Computed values

formula	space group	functional	result
MnBaCl$_{4}$	I4$_{1}$/amd, tetragonal	r2SCAN+U+rVV10	absolute value of eQV_zz/h at the manganese nucleus 20.8 MHz; highest zero-field quadrupole resonance frequency of the Mn nuclei 6.23 MHz; main component V$_{zz}$ of the EFG tensor at Cl 6.51 ×10²¹ V/m²; EFG asymmetry (Cl) 0.48; absolute value of eQV_zz/h at the chlorine nucleus 12.9 MHz; highest zero-field quadrupole resonance frequency of the Cl nuclei 6.68 MHz
CsReBr4	Pbca	r2SCAN+rVV10	absolute value of eQV_zz/h at the rhenium nucleus 2006 MHz; highest zero-field quadrupole resonance frequency of the Re nuclei 602 MHz
AlPd$_{6}$Cr	Cmmm, orthorhombic	r²SCAN	absolute value of eQV_zz/h at the aluminum nucleus 6.18 MHz; highest zero-field quadrupole resonance frequency of the Al nuclei 1.85 MHz
Ca2MgPd2	Immm	r²SCAN	absolute value of eQV_zz/h at the magnesium nucleus 10.9 MHz; highest zero-field quadrupole resonance frequency of the Mg nuclei 2.98 MHz